r2SCAN predicts that Ir2 Zn1 Zr3 (Pmma) has a mean Bader basin volume (Zr) of 13.8 Å³, a mean Bader basin volume (Ir) of 24.3 Å³ and a mean Bader basin volume (Zn) of 18.3 Å³. r2SCAN gives aluminum magnesium boride (Imma) (at 600 K) a frequency below which heat is carried in 100 nm grains (50%) of 227 cm-1 and a frequency below which heat is carried in 100 nm grains (90%) of 587 cm-1. MACE-MPA-0 (machine-learned potential) predicts that a neutral Hf-on-Ge antisite in Hf2NbGe (P4/mmm) (32-atom cell, from the pure elements) has a formation energy of 2.09 eV. HSE06 + spin-orbit coupling gives electron carriers in Ba4 Bi1 O1 Sb1 (I4mm) a highest power factor over relaxation time (with a coefficient of at least 100 microvolt per K, 600 K) of 6.1 ×10¹⁰ W/(m K² s) and a highest power factor over relaxation time (with a coefficient of at least 100 microvolt per K, 900 K) of 14 ×10¹⁰ W/(m K² s).